Computed values

Calculations on LaFeCoP₂ in I4̄m2 with MACE-MPA-0 (machine-learned potential) yield a volume of the conventional unit cell (10 atoms) of 157.3 Å³. Calculations on wurtzite AlSb with HSE06 hybrid DFT yield a volume of the conventional unit cell (4 atoms) of 117.5 Å³. With OFR2, we obtain for Ag₂Zn₃Al₃ in R32 a volume of the conventional unit cell (hexagonal axes, 24 atoms) of 373.7 Å³ and a volume per atom of 15.57 Å³. Calculations on half-Heusler MgPdSb in F-43m with r2SCAN meta-GGA yield a volume of the conventional unit cell of 250.7 Å³ and a number of formula units Z of 4. With GGA-PBE, we obtain for dolerophanite (Cu₂O(SO₄)) a volume of the conventional unit cell (32 atoms) of 404.2 Å³. With PET-OMAD-S (machine-learned potential), we obtain for TaNbMoWAs₈ in Cm a volume of the conventional unit cell of 412.4 Å³ and a number of formula units Z of 2. Calculations on LaV₂CoIr in Cmcm with HSE06 hybrid DFT yield a volume of the conventional unit cell (20 atoms) of 348.1 Å³. Calculations on NaAgFeBr₄ in P2/m with HISS yield a volume of the conventional unit cell (Z = 1) of 196.8 Å³.